manganese aluminum germanide (Mn₆AlGe) in #123
functional: DFT (r2SCAN)
energy above the convex hull: 27 meV atom⁻¹
energy of cohesion: 3.50 eV per atom
N(EF): 0.48 per eV per atom
γ_bare: 9.04 mJ/(mol K²)
mass density: 6.56 g cm⁻³

Ca3ZnSi2 in Pnma
functional: DFT (r2SCAN)
energy above the convex hull: 47 meV atom⁻¹
energy of cohesion: 3.33 eV per atom
N(EF): 0.32 per eV per atom
γ_bare: 4.56 mJ/(mol K²)
mass density: 2.68 g cm⁻³

IrPdTeO₆ in #163
functional: DFT (r2SCAN)
energy above the convex hull: 86 meV atom⁻¹
energy of cohesion: 4.17 eV per atom
N(EF): 0.34 per eV per atom
γ_bare: 7.11 mJ/(mol K²)
mass density: 8.21 g cm⁻³
formation energy with SOC: -0.782 eV per atom

Hf4AlBi2 in I4/mcm
functional: DFT (r2SCAN)
energy above the convex hull: 12 meV atom⁻¹
energy of cohesion: 5.10 eV per atom
N(EF): 0.65 per eV per atom
γ_bare: 10.71 mJ/(mol K²)
mass density: 11.85 g cm⁻³
formation energy with SOC: -0.283 eV per atom

uranium hafnium telluride (UHfTe₄) in #10
functional: r²SCAN+rVV10
energy above the convex hull: 80 meV atom⁻¹
energy of cohesion: 4.72 eV per atom
N(EF): 0.43 per eV per atom
γ_bare: 6.12 mJ/(mol K²)
mass density: 7.57 g cm⁻³
formation energy with SOC: -0.935 eV per atom

neodymium vanadate (NdVO4) in #141
functional: DFT (r2SCAN)
phonon entropy Sph(50 K): 8.4 J/(mol K)
phonon entropy Sph(100 K): 31.8 J/(mol K)
phonon entropy Sph(200 K): 82.2 J/(mol K)
phonon entropy Sph(298 K): 123.0 J/(mol K)
phonon entropy Sph(600 K): 210.6 J/(mol K)
phonon entropy Sph(1000 K): 282.6 J/(mol K)

Hf3Zr2P2 in C2/m
functional: DFT (r2SCAN)
energy above the convex hull: 71 meV atom⁻¹
energy of cohesion: 6.25 eV per atom
N(EF): 0.74 per eV per atom
γ_bare: 12.25 mJ/(mol K²)
mass density: 9.64 g cm⁻³
formation energy with SOC: -0.934 eV per atom

intermetallic Mn₂PdAu₉ in #123
functional: DFT (r2SCAN)
energy above the convex hull: 35 meV atom⁻¹
energy of cohesion: 3.61 eV per atom
N(EF): 0.33 per eV per atom
γ_bare: 9.4 mJ/(mol K²)
mass density: 16.2 g cm⁻³
formation energy with SOC: -0.177 eV per atom

intermetallic Mn₃Co₄Ga in #139
functional: DFT (r2SCAN)
phonon entropy Sph(50 K): 6.4 J/(mol K)
phonon entropy Sph(100 K): 43.2 J/(mol K)
phonon entropy Sph(200 K): 132.8 J/(mol K)
phonon entropy Sph(298 K): 201.6 J/(mol K)
phonon entropy Sph(600 K): 333.6 J/(mol K)
phonon entropy Sph(1000 K): 433.6 J/(mol K)

InGa3N4 in Cm
functional: DFT (r2SCAN)
phonon entropy Sph(50 K): 7.2 J/(mol K)
phonon entropy Sph(100 K): 33.6 J/(mol K)
phonon entropy Sph(200 K): 91.2 J/(mol K)
phonon entropy Sph(298 K): 142.4 J/(mol K)
phonon entropy Sph(600 K): 258.4 J/(mol K)
phonon entropy Sph(1000 K): 354.4 J/(mol K)

Cr₄CH₃ in #221, double counting: fixed, bands: pbesol, kelvin: 600
functional: PBEsol+DMFT at 600 K with a fixed double counting
percentage of magnetic-ion-derived states at the poorer edge of the DMFT gap Eg, reported as 0 if Eg is zero or set by a wide band: 0.00 %
electronic heat capacity coefficient by DMFT: 27.2 mJ/(mol K²)

lanthanum iridium palladium phosphide (La₂IrPdP₂) in #187
functional: DFT (r2SCAN)
energy above the convex hull: 34 meV atom⁻¹
energy of cohesion: 5.68 eV per atom
N(EF): 0.35 per eV per atom
γ_bare: 4.98 mJ/(mol K²)
mass density: 8.42 g cm⁻³
formation energy with SOC: -1.363 eV per atom

Zn3Ga3Al2 in P-1
functional: DFT (r2SCAN)
energy above the convex hull: 84 meV atom⁻¹
energy of cohesion: 2.43 eV per atom
N(EF): 0.32 per eV per atom
γ_bare: 6.08 mJ/(mol K²)
mass density: 5.87 g cm⁻³

intermetallic La₂Pt₄In₃ in #12
functional: r²SCAN, harmonic
edge wavenumber ratio ν_high/ν_low for the first gap in the r2SCAN lattice vibration spectrum (1 in the absence of a gap): 1.3
r2SCAN-calculated energy of zero-point motion: 17.5 meV atom⁻¹
phonon entropy at 298 K calculated with r2SCAN: 432.9 J/(mol K)

barium ruthenium oxide (BaRu₂O₆) in #162
functional: DFT (r2SCAN)
phonon entropy Sph(50 K): 19.8 J/(mol K)
phonon entropy Sph(100 K): 55.8 J/(mol K)
phonon entropy Sph(200 K): 126.9 J/(mol K)
phonon entropy Sph(298 K): 188.1 J/(mol K)
phonon entropy Sph(600 K): 323.1 J/(mol K)
phonon entropy Sph(1000 K): 432.9 J/(mol K)

intermetallic NiRh₃Ga₂ in #123
functional: DFT (r2SCAN)
energy above the convex hull: 52 meV atom⁻¹
energy of cohesion: 4.93 eV per atom
N(EF): 0.43 per eV per atom
γ_bare: 6.00 mJ/(mol K²)
mass density: 10.65 g cm⁻³

Ni7Sn in Fm-3m
functional: DFT (r2SCAN)
energy above the convex hull: 73 meV atom⁻¹
energy of cohesion: 4.47 eV per atom
N(EF): 0.80 per eV per atom
γ_bare: 15.12 mJ/(mol K²)
mass density: 9.44 g cm⁻³
formation energy with SOC: 0.006 eV per atom

zirconium silver nitride (Zr₃AgN) in #63
functional: DFT (r2SCAN)
energy above the convex hull: 0.0 meV atom⁻¹
energy of cohesion: 5.83 eV per atom
N(EF): 0.66 per eV per atom
γ_bare: 7.80 mJ/(mol K²)
mass density: 7.42 g cm⁻³

SnSi5 in Cmc21
functional: DFT (r2SCAN)
lowest optical-branch frequency at the BZ center (negative for an imaginary mode): 44.67 cm⁻¹
mean linear expansion coefficient α at 300 K: 2.430 ppm/K
average Grüneisen parameter at 300 K: 0.361
Cp at 300 K: 125.28 J/(mol K)
standard entropy at 298.15 K: 142.80 J/(mol K)

intermetallic La₂Ag₂Sn in #71
functional: DFT (r2SCAN)
energy above the convex hull: 90 meV atom⁻¹
energy of cohesion: 3.86 eV per atom
N(EF): 0.78 per eV per atom
γ_bare: 9.20 mJ/(mol K²)
mass density: 7.60 g cm⁻³
formation energy with SOC: -0.491 eV per atom

potassium samarium uranium sulfide (K₃SmU₂S₆) in #12
functional: r²SCAN+rVV10
energy above the convex hull: 1 meV atom⁻¹
N(EF): 0.06 per eV per atom
γ_bare: 1.8 mJ/(mol K²)
mass density: 4.82 g cm⁻³
total magnetic moment without the 4f contribution: 6 μB per formula unit
formation energy with SOC: -1.888 eV per atom

intermetallic Mg₂LuAg in #216
functional: PET-OMAD-S (machine-learned potential)
lowest optical-branch frequency at the BZ center (negative for an imaginary mode): 91.36 cm⁻¹
mean linear expansion coefficient α at 300 K: 21.14 ppm/K
average Grüneisen parameter at 300 K: 1.834
Cp at 300 K: 98.56 J/(mol K)
standard entropy at 298.15 K: 161.12 J/(mol K)

intermetallic Sc₂CuAl in #38
functional: DFT (r2SCAN)
energy above the convex hull: 74 meV atom⁻¹
energy of cohesion: 4.20 eV per atom
N(EF): 0.72 per eV per atom
γ_bare: 6.76 mJ/(mol K²)
mass density: 3.94 g cm⁻³

LiNiGa in P63/mmc
functional: DFT (r2SCAN)
energy above the convex hull: 44 meV atom⁻¹
energy of cohesion: 3.33 eV per atom
N(EF): 0.49 per eV per atom
γ_bare: 3.48 mJ/(mol K²)
mass density: 6.00 g cm⁻³

Ta₂Pr₂O₇Cl₂ in #12
functional: DFT (r2SCAN)
phonon entropy Sph(50 K): 20 J/(mol K)
phonon entropy Sph(100 K): 75 J/(mol K)
phonon entropy Sph(200 K): 195 J/(mol K)
phonon entropy Sph(298 K): 291 J/(mol K)
phonon entropy Sph(600 K): 491 J/(mol K)
phonon entropy Sph(1000 K): 651 J/(mol K)

W2Ru3Ga in P4/mmm
functional: DFT (r2SCAN)
energy above the convex hull: 74 meV atom⁻¹
energy of cohesion: 6.37 eV per atom
N(EF): 0.73 per eV per atom
γ_bare: 10.38 mJ/(mol K²)
mass density: 14.32 g cm⁻³
formation energy with SOC: -0.087 eV per atom

MnAl6 in Cmcm
functional: PBEsol+DMFT
Sommerfeld constant: 5.460 mJ/(mol K²)

ordered Y₃SbTe₁.₅S₀.₅ in #12
functional: r²SCAN+rVV10
energy above the convex hull: 34 meV atom⁻¹
energy of cohesion: 5.17 eV per atom
N(EF): 0.30 per eV per atom
γ_bare: 4.20 mJ/(mol K²)
mass density: 5.91 g cm⁻³
formation energy with SOC: -1.641 eV per atom

L12 Pt₃Er
functional: DFT (r2SCAN)
phonon entropy Sph(50 K): 20.8 J/(mol K)
phonon entropy Sph(100 K): 64.4 J/(mol K)
phonon entropy Sph(200 K): 125.2 J/(mol K)
phonon entropy Sph(298 K): 163.6 J/(mol K)
phonon entropy Sph(600 K): 232.4 J/(mol K)
phonon entropy Sph(1000 K): 283.2 J/(mol K)

yttrium ruthenium germanide (YRu₂Ge₂) in #139
functional: DFT (r2SCAN)
phonon entropy Sph(50 K): 14.0 J/(mol K)
phonon entropy Sph(100 K): 51.0 J/(mol K)
phonon entropy Sph(200 K): 115.0 J/(mol K)
phonon entropy Sph(298 K): 159.5 J/(mol K)
phonon entropy Sph(600 K): 243.5 J/(mol K)
phonon entropy Sph(1000 K): 306.5 J/(mol K)

BaPt2ZnAl in I-4m2
functional: DFT (r2SCAN)
energy above the convex hull: 46 meV atom⁻¹
energy of cohesion: 4.53 eV per atom
N(EF): 0.42 per eV per atom
γ_bare: 4.95 mJ/(mol K²)
mass density: 9.80 g cm⁻³
formation energy with SOC: -0.807 eV per atom

intermetallic MgRh₄Sn₃ in #139
functional: DFT (r2SCAN)
energy above the convex hull: 98 meV atom⁻¹
energy of cohesion: 4.64 eV per atom
N(EF): 0.44 per eV per atom
γ_bare: 8.40 mJ/(mol K²)
mass density: 10.1 g cm⁻³
formation energy with SOC: -0.475 eV per atom